Crystal & Symmetry & System & Functional & Remark & Result \\
\hline
Bi$_{3}$O$_{2}$Se$_{3}$ & I4/mmm, #139 & (100) facet, top layer Bi$_{3}$O$_{2}$Se$_{3}$, then Bi$_{3}$O$_{2}$Se$_{3}$, from the bulk band edges & r2SCAN+rVV10 & - & surface electron affinity χ 4.03 eV \\
Ba$_{2}$NiPtO$_{6}$ & Fm$\bar{3}$m, #225 & - & r2SCAN+U & - & theoretical energy gap for the semiconducting spin direction 2.03 eV \\
Be2SnSiP4 & I-4 & electrons & HSE06 + SOC & - & Seebeck coefficient at 300 K and a carrier concentration of 1e+18 cm⁻³ -377 μV/K; Seebeck coefficient at 300 K and a carrier concentration of 1e+19 cm⁻³ -193 μV/K; Seebeck coefficient at 300 K and a carrier concentration of 1e+20 cm⁻³ -85 μV/K; Seebeck coefficient at 300 K and a carrier concentration of 1e+21 cm⁻³ -40 μV/K \\
tantalum carbide (TaC) & P6$_{3}$/mmc, #194 & - & DFT (r2SCAN) & - & energy relative to the most stable decomposition products 11 meV per atom; density of states at the Fermi level 0.24 per eV per atom \\
Nb$_{4}$NiSi & P4/mcc, #124 & - & DFT (r2SCAN) & - & modulus of the nickel nuclear quadrupole coupling e²Qq/h 12.0 MHz; highest ν$_{NQR}$(Ni) 5.98 MHz; main component V$_{zz}$ of the EFG tensor at Si 3.69 ×10²¹ V/m²; silicon electric field gradient (EFG) asymmetry parameter 0.00 \\
Zn(HF)$_{2}$(AsF$_{6}$)$_{2}$ & P$\bar{1}$, #2 & - & r2SCAN+rVV10 & - & hole mass along an axis tilted 17° from [1$\bar{1}$$\bar{1}$] 4.9 m0; hole mass along an axis tilted 26° from [111] 15 m0; hole mass along an axis tilted 9° from [01$\bar{1}$] 34 m0 \\
RbCaYCl$_{6}$ & P$\bar{3}$1c, #163 & - & r2SCAN+rVV10 & - & average volume per atom 32.4 Å^3/atom \\
SnSTe & C2/m, #12 & under biaxial strain of +1.6% in the (100) plane, other dimensions fixed & rev-vdW-DF2 & - & min. optical phonon freq. at Γ (imag. as negative) 51.49 cm^-1 \\
Sc$_{2}$PdGe$_{2}$ & C2/m, #12 & - & DFT (r2SCAN) & - & Ge 4p PDOS per atom integrated over occupied states 3.2; occupied Ge 4p band centre relative to E$_{F}$ -3.17 eV \\
Ta2V3Al & R-3m & - & DFT (r2SCAN) & - & intraband plasma frequency 3.89 eV; √⟨v_F²⟩ 3.09 ×10⁵ m/s; bulk resistivity × electron mean free path 10.5 ×10⁻¹⁶ Ω m²; minimum plasma frequency 3.86 eV; maximum plasma energy ħω_p 3.90 eV; ρ$_{0λ}$ along the best axis 10.2 ×10⁻¹⁶ Ω m² \\
KCoF4 & Cmcm & - & r2SCAN+U & - & energy above hull (E$_{hull}$) 9 meV per atom; theoretical density 3.26 g cm⁻³ \\
NiRhSb$_{6}$ & C2/m, #12 & - & r2SCAN+rVV10 & - & main component V$_{zz}$ of the EFG tensor at Ni -1.77 ×10²¹ V/m²; nickel electric field gradient (EFG) asymmetry parameter 0.47; modulus of the nickel nuclear quadrupole coupling e²Qq/h 6.94 MHz; highest ν$_{NQR}$(Ni) 3.60 MHz; main component V$_{zz}$ of the EFG tensor at Rh -2.40 ×10²¹ V/m²; rhodium electric field gradient (EFG) asymmetry parameter 0.24 \\
TiFe3Co4 & Pmmm & - & DFT (r2SCAN) & - & Ti 3d PDOS per atom integrated over occupied states 3.0; occupied Ti 3d band centre relative to E$_{F}$ -2.70 eV; Fe 3d PDOS per atom integrated over occupied states 6.6; occupied Fe 3d band centre relative to E$_{F}$ -3.63 eV; Co 3d PDOS per atom integrated over occupied states 7.8; occupied Co 3d band centre relative to E$_{F}$ -2.94 eV \\
ordered Ba$_{0.5}$Sr$_{1.5}$MgSb$_{1.5}$As$_{0.5}$ & Cm, #8 & - & DFT (r2SCAN) & - & ε(0) 14.8 \\
Zr$_{3}$Ni$_{7}$As$_{4}$ & C2/m, #12 & - & DFT (r2SCAN) & - & intraband plasma frequency 2.07 eV; √⟨v_F²⟩ 2.05 ×10⁵ m/s; bulk resistivity × electron mean free path 26.4 ×10⁻¹⁶ Ω m²; minimum plasma frequency 1.60 eV; maximum plasma energy ħω_p 2.35 eV; ρ$_{0λ}$ along the best axis 21.9 ×10⁻¹⁶ Ω m² \\
B2 IrAl & - & under an applied pressure of 16 GPa & DFT (r2SCAN) & - & electronic density of states near the Fermi level (within about 0.2 eV) 0.207 states/eV per atom; mean Fermi speed 5.189 10⁵ m/s \\
FePtNi$_{2}$ & P4/mmm, #123 & neutral iron vacancy, calculated in a cell of 32 atoms & DFT (r2SCAN) & - & average nearest-neighbor outward relaxation at the defect site -0.013 angstrom; maximum host-atom displacement Δr$_{max}$ 0.037 angstrom \\
Ba2LaMg & P4mm & - & DFT (r2SCAN) & - & hyperbolic bandwidth 0.00 eV; mean imaginary part of the interband dielectric function from 800 to 2500 nm 34 \\
K4PI & Pnma & - & r2SCAN+rVV10 & - & formation energy from the elements -0.81 eV/atom \\
indium selenide bromide (InSeBr) & P6$_{3}$mc, #186 & - & PET-OMAD-S+D3(BJ) (machine-learned potential) & doubtful: the cell is unstable against strain in DFT & second-order elastic constant C$_{44}$ 9.56 GPa; polycrystalline Poisson's ratio ν (Hill average) 0.309 \\
Ni(001)/Si-terminated X1 oxyorthosilicate-structured La$_{2}$SiO$_{5}$(010) & - & - & r2SCAN+rVV10 & this method failed a lab check: a work of adhesion's change between two substrates & ideal work of separation (W$_{sep}$) 1.21 J/m2; W$_{ad}$ (capped at 2γ_metal) 1.21 J/m2; equilibrium contact angle 126 ° \\
CaMg2Pd3 & P4/mmm & - & DFT (r2SCAN) & - & 11 component of the elastic stiffness tensor in Voigt notation 88.5 GPa; 12 component of the elastic stiffness tensor in Voigt notation 81.7 GPa; 13 component of the elastic stiffness tensor in Voigt notation 76.7 GPa; 33 component of the elastic stiffness tensor in Voigt notation 116 GPa; 44 component of the elastic stiffness tensor in Voigt notation 42.2 GPa; 66 component of the elastic stiffness tensor in Voigt notation 43.3 GPa \\
BaBe$_{2}$Cl$_{6}$ & C2/c, #15 & - & r2SCAN+rVV10 & - & energy above hull (E$_{hull}$) 68 meV per atom; cohesion energy 4.07 eV/atom; theoretical density 2.69 g cm⁻³ \\
Si2N2O & Cmc21 & C on N's site next to P on Si's site & PBE0 & - & E$_{b}$ ($\mathrm{C_{N}}^{0}$ + $\mathrm{P_{Si}}^{+}$ -> ($\mathrm{C_{N}}$-$\mathrm{P_{Si}}$)$^{+}$, positive = bound) 0.45 eV; E$_{b}$ ($\mathrm{C_{N}}^{-}$ + $\mathrm{P_{Si}}^{+}$ -> ($\mathrm{C_{N}}$-$\mathrm{P_{Si}}$)$^{0}$, positive = bound) 1.72 eV; E$_{b}$ ($\mathrm{C_{N}}^{-}$ + $\mathrm{P_{Si}}^{-}$ -> ($\mathrm{C_{N}}$-$\mathrm{P_{Si}}$)$^{2-}$, positive = bound) -0.26 eV \\
BaCrSn$_{2}$F$_{8}$ & P$\bar{1}$, #2 & - & r2SCAN+U+rVV10 & - & 11 component of the elastic stiffness tensor in Voigt notation 83.9 GPa; 12 component of the elastic stiffness tensor in Voigt notation 21.2 GPa; 13 component of the elastic stiffness tensor in Voigt notation 16.8 GPa; 22 component of the elastic stiffness tensor in Voigt notation 71.2 GPa; 23 component of the elastic stiffness tensor in Voigt notation 33.9 GPa; 33 component of the elastic stiffness tensor in Voigt notation 84.4 GPa \\
KZr$_{2}$TiN$_{4}$ & R$\bar{3}$m, #166 & - & DFT (r2SCAN) & - & bulk elastic modulus 161 GPa \\
CaCu$_{6}$Sb$_{4}$ & P$\bar{6}$, #174 & - & DFT (r2SCAN) & - & ρλ product along the least favorable axis 19.5 ×10⁻¹⁶ Ω m² \\
MoPt$_{2}$GeSi$_{2}$ & Pmc2$_{1}$, #26 & - & DFT (r2SCAN) & - & unscreened Drude plasma energy 3.58 eV; minimum principal-axis bare plasma energy ħω_p,min 2.51 eV; lowest bulk plasmon energy 20.19 eV; fraction of incident sunlight absorbed by an opaque specimen 53 %; T$_{vis}$ of a 10 nm film 24 %; hyperbolic bandwidth 0.00 eV \\
C$_{17}$H$_{14}$ClIO$_{2}$S & P$\bar{1}$, #2 & - & r2SCAN+rVV10 & - & energy above hull (E$_{hull}$) 216 meV per atom; cohesion energy 4.96 eV/atom; theoretical density 1.90 g cm⁻³; formation enthalpy with spin-orbit coupling -0.089 eV/atom \\
K2PdRh2O6 & C2/m & - & DFT (r2SCAN) & - & average volume per atom 13.6 Å^3/atom \\
Na$_{3}$YbF$_{7}$ & Cm, #8 & - & DFT (r2SCAN) & - & ρλ product along the least favorable axis 920 ×10⁻¹⁶ Ω m²; current spin polarisation P -100 % \\
ordered Ge$_{0.5}$Si$_{0.5}$S$_{2}$ & I$\bar{4}$, #82 & silicon vacancy & r2SCAN with HSE06 band edges & further charges may be stable & zero-phonon line (ZPL) for electron capture at q = +2 2.37 eV; relaxation energy E$_{rel}$ (electron capture, initial charge +2) 0.64 eV; photoluminescence peak energy for radiative recombination of a conduction-band electron with the defect in charge state +2 1.72 eV; luminescence band width at 300 K for capture of an electron by the defect with charge +2 0.45 eV \\